At the r²SCAN level, TiMnRuAl (F-43m, no. 216) shows a magnetic moment per formula unit of 0.00 μB.

At the GGA-PBE level, AgHgF8 (Imm2, no. 44) shows a net magnetic moment of 1.0 μB/formula unit.

At the SOGGA11 level, Fe2RuCo3Ga6 (C2/m, no. 12) (remark: another spin order may be lower) shows a total magnetic moment of 0.54 μB/formula unit.

At the r2SCAN+rVV10 level, Na3Ti2VTe6 (C2/m, no. 12) shows a total spin moment of 4.00 μB per formula unit.

According to r²SCAN, Co2Ir6Ga (P4_2/mnm, no. 136) has a magnetic moment of 4.92 μB per formula unit.

At the r²SCAN level, Ga4AlAs5 (I-4, no. 82) shows a M_tot per f.u. of 0.00 μB.

According to r²SCAN, DyCu2Pb (Fm-3m, no. 225) (remark: another spin order may be lower) has a total spin moment of 4.72 μB/formula unit.

At the LDA level, Sc2Hf4Pd16Si7 (P4/mmm, no. 123) shows a magnetic moment of 0.00 μB/formula unit.

According to r²SCAN, Mg3Ti4V2N9 (I4_1/a, no. 88) has a total spin moment per formula unit of 0.00 μB.

At the r²SCAN level, BaPtPb3 (I4mm, no. 107) shows a magnetic moment of 0.00 μB per formula unit.

At the r²SCAN level, ZrNbF6 (Fm-3m) shows a M_tot per f.u. of 0.00 μB.

At the r2SCAN+rVV10 level, Hg2GeSe4 (I-42m, no. 121) shows a total spin moment of 0.00 μB/formula unit.

According to HSE, MnHfO3 (R-3, no. 148) has a total magnetic moment of 0.00 μB/formula unit.

According to r²SCAN, BaTeF8 (I-4, no. 82) has a magnetic moment of 0.00 μB/formula unit.

According to r²SCAN, CsMnTaS4 (I-4, no. 82) has a magnetic moment of 0.00 μB per formula unit.

According to r²SCAN, Fe3CoNi12 (Amm2, no. 38) (remark: another spin order may be lower) has a magnetic moment of 19.73 μB/formula unit.

According to r2SCAN+rVV10, BeCrV5B7As2O32 (P2) has a M_tot per f.u. of 0.00 μB.

At the r²SCAN level, MgZnS2 (Pna2_1, no. 33) shows a magnetic moment of 0.00 μB/formula unit.

According to HSEsol, K2LiFeF6 (P-3m1, no. 164) (remark: another spin order may be lower) has a total magnetic moment of 5.0 μB/formula unit.

At the r2SCAN+U level, Cu5Zn6V6O26 (P-1) (remark: the magnetic order is undecided) shows a net magnetic moment of 1.00 μB per formula unit.

At the r2SCAN+U level, Y3MoO6 (R-3, no. 148) shows a total magnetic moment of 0.00 μB/formula unit.

At the rVV10 level, NiMoO3 (R-3, no. 148) (remark: another spin order may be lower) shows a net moment per formula unit of 1.04 μB.

At the HSEsol level, H-phase Ti2AlC shows a magnetic moment of 0.00 μB/formula unit.

At the r2SCAN+U+rVV10 level, MnFeO2(OH) (P-1, no. 2) shows a net magnetic moment of 0.00 μB/formula unit.

At the r2SCAN+rVV10 level, Na5(CN2)2(N3) (Cm) shows a magnetic moment of 0.00 μB per formula unit.

At the r2SCAN+rVV10 level, RuP3 (C2/c, no. 15) shows a magnetic moment of 0.00 μB/formula unit.

At the r2SCAN+rVV10 level, K2AuI4 (P4/mmm, no. 123) shows a magnetic moment of 0.00 μB per formula unit.

According to r²SCAN, Ta2W (I4/mmm, no. 139) has a total spin moment per formula unit of 0.00 μB.

At the r2SCAN+rVV10 level, Li3TaS4 (I-42m) shows a magnetic moment of 0.00 μB per formula unit.

At the r²SCAN level, Y2NiSi2 (C2/m, no. 12) shows a net magnetic moment of 0.64 μB per formula unit.

According to r²SCAN, Sc5SiTe4 (I4/m, no. 87) has a net magnetic moment of 0.72 μB per formula unit.

According to r²SCAN, SrTaCu2As3 (P1, no. 1) has a total magnetic moment of 0.00 μB per formula unit.